Simulation summary

Compound	Symmetry	Theory	Remark	Result
KTlPb2S3	P-1	r2SCAN+rVV10	-	magnetic moment 0.00 μB/formula unit
cubic CsHgCl3	Pm-3m	r2SCAN+rVV10	-	net magnetic moment per f.u. 0.00 μB
BaAgNiF6	C2	DFT (r2SCAN)	other calculations of this phase find no net moment	net magnetic moment per f.u. 1.00 μB
FeCoPt2	P4/mmm	MVS	-	M_tot 6.05 μB per formula unit
RbFeO2 (rubidium ferrite)	Pna21	r2SCAN+U	-	total magnetic moment 0.00 μB per formula unit
Li4Cd3ZnP4	Pmn21	DFT (r2SCAN)	-	net magnetic moment 0.00 μB/formula unit
TbAgGa2	Cmcm	DFT (r2SCAN)	4f moments left out	magnetic moment per formula unit 0.00 μB
KTl3Co8S8	P4/mmm	DFT (r2SCAN)	-	net magnetic moment 0.00 μB/formula unit
Al8Sb7P	F-43m	hybrid DFT (HSE06)	-	M_tot 0.00 μB per formula unit
Fe5Ga2Si	I4/mmm	DFT (r2SCAN)	-	net moment 0.00 μB/formula unit
LuSbO4	P2/c	r2SCANh	-	magnetic moment 0.00 μB per formula unit
CoAl2Cu	P4/mmm	DFT-PBEsol	-	total magnetic moment 0.36 μB per formula unit
V2CrN3	Immm	DFT (LDA)	another spin order may be lower	total spin moment per formula unit 1.11 μB
Co4Pd12S7	I-43m	DFT (r2SCAN)	-	magnetic moment 0.00 μB/formula unit
Sc3CrHf3N8	R-3m	BLYP	another spin order may be lower	net moment 2.35 μB/formula unit
Sc4Rh	I4/m	r2SCAN+rVV10	-	total magnetic moment per formula unit 0.00 μB
cubic thallium(III) oxide	-	r2SCAN+rVV10	-	net magnetic moment 0.00 μB per formula unit
PdFeCo6	Cmmm	DFT (LDA)	another spin order may be lower	total magnetic moment per formula unit 12.38 μB
Rb6PtS2	Immm	r2SCAN+rVV10	-	net magnetic moment 0.00 μB per formula unit
GeV2O6	P42/mnm	r2SCAN+U	-	net moment per formula unit 0.00 μB
Sc4TiMnNi6	P-3m1	DFT (r2SCAN)	another spin order may be lower	total spin moment per formula unit 3.49 μB
CsGdHgSe3	Cmcm	r2SCAN+rVV10	-	total spin moment 0.00 μB per formula unit
Co3Ag2Cu3	P3m1	HSE12s	doubtful: the cell isn't fully relaxed; another spin order may be lower	total magnetic moment 6.14 μB per formula unit
cubic Cs2NaFeF6	-	DFT-PBE	-	magnetic moment 0.00 μB/formula unit